Simulation summary

| Compound | Symmetry | Theory | Remark | Total magnetic moment per formula unit [μB] |
|---|---|---|---|---|
| LiTa₄Se₈ | P6₃/mmc, no. 194 | r2SCAN+rVV10 | - | 0.00 |
| LaFe₃N₄ | I4̄2m, no. 121 | DFT (r2SCAN) | - | 0.00 |
| BNTe₃ | P321, no. 150 | r2SCAN+rVV10 | - | 0.00 |
| Rb₃Mg₂HgBi₃ | Pmmn, no. 59 | r2SCAN+rVV10 | - | 0.00 |
| CaCo3V4O12 | P1 | r2SCAN+U | - | 0.00 |
| Pt₂SnH₂ | I4/mmm, no. 139 | r2SCAN+rVV10 | - | 0.00 |
| Co₇Ge₃Si | P6̄m2, no. 187 | hybrid DFT (HSE06) | another spin order may be lower | 10.03 |
| FeCuO₃ | R3̄, no. 148 | optPBE-vdW | - | 0.00 |
| Pb2Si3O6(TeO3)2 | P213 | DFT (r2SCAN) | - | 0.00 |
| PaZrBr₅ | P2₁/m, no. 11 | r2SCAN+rVV10 | - | 1.99 |
| Li₂Fe(CO₃)(PO₄) | P1̄, no. 2 | r2SCAN+U | - | 0.00 |
| Bi₁₂PoO₂₀ | I23, no. 197 | DFT (r2SCAN) | - | 0.00 |
| FePt3Pd12 | P4/mmm | EV93 | - | 6.58 |
| CoCu₂Pd₆ | Immm, no. 71 | DFT (PBEsol) | another spin order may be lower | 3.32 |
| BaMn₂B₂O₇ | P1, no. 1 | PBE+U | another spin order may be lower | 8.00 |
| LaTcO₂N | Pnma, no. 62 | hybrid DFT (HSE06) | - | 0.00 |
| NaGaH₄ | Cmcm, no. 63 | DFT (r2SCAN) | - | 0.00 |
| LiBiTe₂ | I4₁/amd, no. 141 | rev-vdW-DF2 | - | 0.00 |
| CdMn₂TiO₆ | R3, no. 146 | PBEsol+U | - | 8.0 |
| LaFeO₃ | Pm3̄m, no. 221 | DFT (PBEsol) | another spin order may be lower | 2.79 |
| PdV₃S₆ | P1̄, no. 2 | DFT (r2SCAN) | - | 0.00 |
| NiPdTe | P4/nmm, no. 129 | r2SCAN+rVV10 | - | 0.00 |
| Ba₃O₂Br | P3̄m1, no. 164 | DFT (r2SCAN) | - | 0.00 |
| inverse spinel NiFe₂O₄ | Imma, no. 74 | r2SCAN+U | - | 8.00 |